Simulation summary

Within DFT (r2SCAN), Fe4Pd3Ni [I4/mmm] (-1.6% biaxial strain in the (001) plane) is found to have a theoretical VBM–CBM gap of 0.00 eV.

LaSnBi [P4/nmm] was studied in DFT (r2SCAN), where its atomic volume equals 31.9 Å³/atom.

NbNiIrAl [I-4m2] was studied in DFT (r2SCAN), where its saturation magnetization equals 0.21 T and its spin polarization P at the Fermi energy equals -34 %.

Within DFT (r2SCAN), K2SrBe2Cl8 [R-3m] is found to have an atomic volume of 24.5 Å³/atom.

NaYUS4 [Imma] was studied in r2SCAN+rVV10, where its electron band mass equals 4.80 mₑ.

Within DFT-PBEsol, RbW2O6 [Fd-3m] is found to have a density of 6.67 g/cm^3, an energy relative to competing phases of 44 meV atom⁻¹ and a density of states at the Fermi level of 0.69 per eV per atom.

Pd14AgBi [P4/mmm] was studied in DFT (r2SCAN), where its ⟨V_Bader⟩(Pd) equals 15.5 Å3, its ⟨V_Bader⟩(Ag) equals 15.1 Å3 and its ⟨V_Bader⟩(Bi) equals 17.4 Å3.

Li2Tl2PuS4 [C2/m] was studied in DFT (r2SCAN), where its m_e* (DOS) equals 5.5 mₑ, its N_c at 300 K equals 3.3e+20 cm^-3, its separation between the lowest conduction band and the next one of the same spin equals 0.03 eV, its absolute energy difference between the majority- and minority-spin conduction band edges equals 1.18 eV, its effective mass (holes) equals 1.1 mₑ and its density of states effective mass of holes equals 0.85 mₑ.

Within DFT (r2SCAN), AgZrVO5 [C2/c] is found to have a m_e* (DOS) of 1.5 mₑ, a N_c at 300 K of 4.7e+19 cm^-3, an energy offset of the second conduction band from the first of 0.20 eV, an effective mass (holes) of 5.9 mₑ, a density of states effective mass of holes of 8.9 mₑ and an effective density of states in the valence band at 300 K of 6.7e+20 cm^-3.

MoSbO5 [P21/c] was studied in r2SCAN+U, where its bulk modulus B equals 98 GPa.

A dilute Ag solute in D022 titanium trialuminide was studied in DFT (r2SCAN) (remark: it replaces Ti; with a chemical potential of -1.72 eV for the replaced atom), where its solution energy E_sol (elemental solute reference) equals 0.48 eV.

Within r2SCAN+U, NiSnF6 [C2/m] is found to have a Néel point of 4.0 K, a mean-field ordering temperature of 8.0 K, a Curie–Weiss temperature of -14 K, a magnon bandwidth of 3.0 meV, a highest magnon speed of 1.8 km s⁻¹ and a smallest spin wave velocity of 0.30 km s⁻¹.

Within r2SCAN+U, Ra2CmMoO6 [I4/mmm] is found to have an energy separation to the next valence band of the same spin of 0.80 eV.

The (010) face of Sr2Ta2O7 (strontium pyrotantalate) [Cmc21] (Sr termination above O, from the bulk band edges) was studied in hybrid DFT (HSE06), where its conduction band minimum below the vacuum level equals 3.01 eV.

yuanjiangite (AuSn) (ε = +1% along [11-20], all other strain components zero) was studied in hybrid DFT (HSE06), where its softest optical mode frequency at q = 0 (negative if unstable) equals 47.99 cm-1.

Ba7Sc7F34 [C2/m] was studied in hybrid DFT (HSE06), where its largest absolute integrated magnetization in any Sc atomic sphere equals 0.49 μB.